Calculations on NbZr3N (Pm-3m, #221) with r²SCAN yield a plasma frequency of 4.72 eV, a r.m.s. Fermi speed of 5.20 ×10⁵ m/s and a ρ0λ product of 11.6 ×10⁻¹⁶ Ω m². Calculations on Au2BaSbSe4 (I222, #23) with r2SCAN+rVV10 yield a plasma frequency of 0.95 eV, a r.m.s. Fermi speed of 1.78 ×10⁵ m/s, a ρ0λ product of 108 ×10⁻¹⁶ Ω m², a smallest intraband plasma frequency of 0.73 eV, a largest principal value of ωp of 1.07 eV and a ρλ along the most favorable axis of 85.7 ×10⁻¹⁶ Ω m². Calculations on AuCo2Te4 (Fd-3m, #227) with r²SCAN yield a plasma frequency of 3.10 eV, a r.m.s. Fermi speed of 5.30 ×10⁵ m/s and a ρ0λ product of 27.7 ×10⁻¹⁶ Ω m². Calculations on SnRh3Ba3 (Cmcm, #63) with r²SCAN yield a plasma frequency of 2.52 eV, a r.m.s. Fermi speed of 3.25 ×10⁵ m/s, a ρ0λ product of 27.9 ×10⁻¹⁶ Ω m², a smallest intraband plasma frequency of 1.06 eV, a largest principal value of ωp of 3.77 eV and a ρλ along the most favorable axis of 13.2 ×10⁻¹⁶ Ω m².